DFT results

At the r2SCAN+rVV10 level, C18H13NO2 in P-1, No. 2 shows an electron mass (at 10° from [110]) of 14 m_e and an electron mass (at 6° from [1−10]) of 24 m_e. At the r2SCAN level, BaNbO2(AsO4) in P21/c shows an electron mass (at 11° from [10−1]) of 6.5 m_e, an electron mass (along b) of 12 m_e and an electron mass (at 12° from [101]) of 16 m_e. At the r2SCAN level, Rb3Li2TiF9 in P-3m1, No. 164 shows an electron mass (in the ab plane) of 33 m_e. At the r2SCAN level, FrF5 in C2/c, No. 15 shows an electron mass (at 11° from the normal to the ab plane) of 0.40 m_e, an electron mass (along b) of 8.1 m_e and an electron mass (at 11° from a) of 37 m_e. According to r2SCAN+rVV10, C24H16CoN10Se2 in P-1, No. 2 has an electron mass (at 10° from [011]) of 3.9 m_e and an electron mass (at 5° from [11−1]) of 24 m_e. According to r2SCAN+rVV10, CuAsO2 in P-1, No. 2 has an electron mass (at 8° from the normal to the ab plane) of 0.62 m_e, an electron mass (at 14° from [1−10]) of 0.99 m_e and an electron mass (at 18° from [110]) of 2.7 m_e. According to r2SCAN+rVV10, C13H15FN2O3 in P-1, No. 2 has an electron mass (at 4° from [01−1]) of 12 m_e and an electron mass (at 24° from b) of 48 m_e. According to r2SCAN, Tb3FeGaS7 in P63 has an electron mass (along c) of 1.9 m_e. At the r2SCAN+rVV10 level, LaAgTe2 in P2/m, No. 10 shows an electron mass (at 21° from [10−1]) of 0.28 m_e, an electron mass (at 15° from [101]) of 0.53 m_e and an electron mass (along b) of 0.70 m_e.